Simulation summary

Crystal	Symmetry	Theory	Result
BaMg₂PtSi	I4mm	r²SCAN	volume of the unit cell (10 atoms) 234.5 Å³
Y₂CuAu	Fm-3m	LDA	volume of the unit cell 330.3 Å³; number of atoms in the cell 16
InSb-I	-	r²SCAN	volume of the unit cell 282.1 Å³; number of formula units Z 4; volume per atom 35.26 Å³
Pb₂Zn₂SSe₃	R3m	MACE-MPA-0 (machine-learned potential)	volume of the unit cell (hexagonal axes, 24 atoms) 704.3 Å³
Ba3InCrO6	R-3c	r²SCAN	volume of the unit cell (hexagonal axes, Z = 6) 1032 Å³
SrBa₄O₅	C2/m	MACE-MPA-0 (machine-learned potential)	volume of the unit cell (20 atoms) 420.1 Å³; volume per atom 21.01 Å³
AsP₂BrO₈	C2/m	r²SCAN	volume of the unit cell 336.2 Å³; number of atoms in the cell 24
Mg4As2S	P-6m2	PBEsol	volume of the unit cell 181.7 Å³; number of atoms in the cell 7
ZrNiIr2	P4/mmm	r²SCAN	volume of the unit cell 58.84 Å³; number of atoms in the cell 4; volume per atom 14.71 Å³
CoPdB₂	Amm2	MACE-MPA-0 (machine-learned potential)	volume of the unit cell 73.33 Å³; number of atoms in the cell 8; volume per atom 9.166 Å³
La2NiZnSb4	P-4m2	PET-OMat-S (machine-learned potential)	volume of the unit cell (Z = 1) 200.8 Å³
Sr2AuIn8	P4/mmm	r²SCAN	volume of the unit cell 294.2 Å³; number of formula units Z 1